| formula | symmetry | case | theory | cubic anharmonicity of the forces at classical thermal amplitudes as a percentage of the harmonic term | four-phonon percentage of the total scattering rate of heat-carrying phonons | off-diagonal contribution to lattice thermal conductivity in percent |
|---|---|---|---|---|---|---|
| MgZnSe<sub>2</sub> | No. 160 | at 300 K | r2SCAN+rVV10 | 21 | 17 | 1 |
| Cu<sub>2</sub>MnSiTe<sub>4</sub> | No. 121 | at 300 K | r2SCAN+rVV10 | 21 | 17 | 1 |
| AlVAsO<sub>6</sub> | No. 102 | at 600 K | r2SCAN+U | 16 | 5 | 10 |
| Ge<sub>3</sub>Te<sub>2</sub>Se | No. 156 | at 600 K | r2SCAN+rVV10 | 30 | 19 | 23 |
| Cu<sub>2</sub>MgIn<sub>2</sub>S<sub>5</sub> | No. 8 | at 300 K | r2SCAN | 22 | 17 | 3 |
| AgCuGa<sub>2</sub>O<sub>4</sub> | No. 187 | at 300 K | r2SCAN | 16 | 8 | 1 |
| NbP2S6 | P1 | at 600 K | r2SCAN+rVV10 | 24 | 12 | 7 |
| AgCuGeSe<sub>3</sub> | No. 9 | at 300 K | r2SCAN | 24 | 22 | 13 |
| Zn<sub>2</sub>GaPN<sub>4</sub> | No. 82 | at 300 K | r2SCAN | 13 | 4 | 0.00 |
| ZnBe<sub>2</sub>Se<sub>3</sub> | No. 9 | at 300 K | r2SCAN | 17 | 6 | 1 |
| Ba<sub>2</sub>Ca<sub>2</sub>BiPO | No. 107 | at 600 K | r2SCAN+rVV10 | 23 | 18 | 13 |
| calcite-type gallium borate | - | at 600 K | r2SCAN | 17 | 7 | 7 |